Calculated properties

Compound	Symmetry	Theory	Color coordinate L*	a* value	Yellowness (b*)	C*
SmIrIn2	#63	r²SCAN	77	2	-1	2
La3YAg4	#123	r²SCAN	74	-1	1	2
BiInSe2	R-3m	r2SCAN+rVV10	85	-3	13	13
Hf5NbSi4	P4/m	r²SCAN	75	0.00	4	4
Au3In	#194	r²SCAN	82	-1	1	1
NiIrGa2	#123	r²SCAN	73	1	6	6
Pd14InGa	#123	r²SCAN	85	1	5	5
Ca3CrN3	#176	r²SCAN	62	-6	12	13
La2Au3Al6	#189	r²SCAN	77	-4	0.00	4
Ca2SnGe2	#127	r²SCAN	79	-5	4	6
Ho7Co4InGe12	#83	r²SCAN	77	-1	3	3
Zr6AuGa	#200	r²SCAN	86	2	7	7
Mg4PtCu2	R-3m	r²SCAN	88	-1	3	3
NiZnGa	#38	r²SCAN	72	8	4	9
Hf5Fe6Al	Immm	r²SCAN	77	0.00	-1	1
AgV4S8	F-43m	r²SCAN	61	10	-4	11
Ta4NbIn	#12	r²SCAN	79	1	2	2
Sr2CaMg9	R-3m	r²SCAN	87	2	0.00	2
SmRuGe	Pnma	r²SCAN	73	4	-3	5
Pb8Te	#139	r²SCAN	86	2	-2	3
Hf2N	#164	r²SCAN	71	-1	2	2
YSc3C2Te2	#156	r²SCAN	68	-1	11	11
Sr3CuFe2O9	#164	r2SCAN+U	52	5	-5	7
Sc2CrAl3	#194	r²SCAN	79	0.00	3	3
MgAu14Ga	#123	r²SCAN	83	9	14	17
Pd2AgB	#160	r²SCAN	81	-2	10	10
LiMgGe	#59	r²SCAN	73	6	-10	11
In5Sn2Bi	Pbam	r²SCAN	90	0.00	-1	1
La2PdCu3As4	P-4m2	r²SCAN	77	0.00	0.00	1
SrGe3	#139	r²SCAN	83	1	7	7
SrZr2N3	Immm	r²SCAN	52	1	-3	4
B2 MnZn	Pm-3m	r²SCAN	70	10	12	16